At the DFT-LDA level, HfTiSnS6 (space group R-3) (R-3 configuration, 100% heteroatomic pairs) (remark: doubtful: it includes the strain energy of another functional's geometry) shows a total energy with respect to the R3-ordered phase of 0.094 meV per atom.

According to r2SCAN meta-GGA, the (211) face of Nb2Co (space group I4/mcm) (non-spin-polarized) has an electron work function of 4.3 eV.

According to r2SCAN meta-GGA, OsGe (space group P2_13) has a softest optical mode frequency at q = 0 (negative if unstable) of 99.56 cm⁻¹.

According to r2SCAN meta-GGA, LaY2Rh9 (space group R-3m) has an interband contribution to ε_2 at 3 eV of 15 and an interband contribution to ε_2 at 5 eV of 7.6.

At the r2SCAN+U level, Li2CuCoF6 (space group P2_1/c) shows a ΔE_hull of 33 meV per atom and a theoretical density of 4.06 g/cm³.

At the SG4 level, Hg4S2SeTe (space group Cm) shows a formation energy of -0.1 eV per atom.

According to HSE06, on the structure from r2SCAN, of the electrons alone, at long wavelengths, Gd2Si3O9 (space group P6_3/mcm) has a birefringence of 0.017 and a refractive index n of 1.678.

According to HSE03, ZrMoSi (space group Pnma) has a calculated band gap E_g of 0.0 eV.